Sm4MgGa6Al6 [Im-3m] / r2SCAN, harmonic, at constant volume / harmonic heat capacity at 298 K by r2SCAN: 398 J/(mol K)
cubic Ag2 I4 Zn1 [Fd-3m], element: Ag / r2SCAN+rVV10, harmonic, at constant volume / harmonic heat capacity at 298 K by r2SCAN: 172.2 J/(mol K)
tetragonal zircon BiVO4, element: Bi / r2SCAN, harmonic, at constant volume / harmonic heat capacity at 298 K by r2SCAN: 115.8 J/(mol K)
trigonal Mo1 Zn5 [P-3m1], element: Zn / r2SCAN, harmonic, at constant volume / harmonic heat capacity at 298 K by r2SCAN: 142.2 J/(mol K)
rock-salt CaSe [Fm-3m] / r2SCAN, harmonic, at constant volume / harmonic heat capacity at 298 K by r2SCAN: 47.6 J/(mol K); vs observed: heat capacity 11.5 cal/(mol K) (298.15 K)
triclinic Ni7 Pt1 Si8 [P-1] / r2SCAN, harmonic, at constant volume / harmonic heat capacity at 298 K by r2SCAN: 349 J/(mol K)
HgGa4Sb4Te [R3m] / r2SCAN, harmonic, at constant volume / harmonic heat capacity at 298 K by r2SCAN: 239 J/(mol K)
Ba2PI [R-3m], element: Ba / r2SCAN+rVV10, harmonic, at constant volume / harmonic heat capacity at 298 K by r2SCAN: 97.2 J/(mol K)
rhombohedral ordered ZnTe0.25Se0.75 [R3m] / r2SCAN+rVV10, harmonic, at constant volume / harmonic heat capacity at 298 K by r2SCAN: 47.4 J/(mol K)
trigonal Bi2 Ca4 O9 [P-3c1] / r2SCAN, harmonic, at constant volume / harmonic heat capacity at 298 K by r2SCAN: 303 J/(mol K)
rhombohedral Au1 S2 Sc1 [R-3m] / r2SCAN, harmonic, at constant volume / harmonic heat capacity at 298 K by r2SCAN: 90.0 J/(mol K)
orthorhombic Cu1 Hf3 Sc1 Te2 Zr2 [Amm2], element: Te / r2SCAN+rVV10, harmonic, at constant volume / harmonic heat capacity at 298 K by r2SCAN: 214.2 J/(mol K)